Calculated properties

Compound & Symmetry & Functional & Result \\
\hline
tetragonal Sn2Hf2Ca3SrO12 & P-4, #81 & PBEsol & unit-cell volume (20 atoms) 256.5 Å³ \\
LaRu2Si & Cmcm & PET-MAD-S 1.6 (machine-learned potential) & unit-cell volume 304.7 Å³; number of formula units Z 4 \\
triclinic VLiCl4 & P-1, #2 & r2SCAN+U+rVV10 & unit-cell volume 125.2 Å³; number of atoms in the cell 6 \\
triclinic Pt2ZnHgF12 & P-1, #2 & PBEsol & unit-cell volume 205.8 Å³; number of atoms in the cell 16 \\
tetragonal Ga3CuLa & I4mm, #107 & r²SCAN & unit-cell volume 190.6 Å³; number of atoms in the cell 10 \\
cubic Ag3SbO4 & P-43n, #218 & BEEF-vdW & unit-cell volume (Z = 2) 264.6 Å³; volume per atom 16.54 Å³ \\
monoclinic BiInScLaO6 & Pm, #6 & MACE-MPA-0 (machine-learned potential) & unit-cell volume 151.8 Å³; number of atoms in the cell 10 \\
tetragonal Zn9Au2Sr & I4_1/amd, #141 & r²SCAN & unit-cell volume 802.1 Å³; number of atoms in the cell 48; volume per atom 16.71 Å³ \\
Ge2SSe & Cm & PBEsol & unit-cell volume 163.7 Å³; number of formula units Z 2 \\
β-Nb2N & - & PBEsol & unit-cell volume (Z = 3) 118.8 Å³; volume per atom 13.19 Å³ \\
zinc-blende ZnSe & - & LDA & unit-cell volume (Z = 4) 172.6 Å³ \\
tetragonal BeMg3As2O & P4/mmm, #123 & AM05 & unit-cell volume (Z = 1) 129.9 Å³; volume per atom 18.56 Å³ \\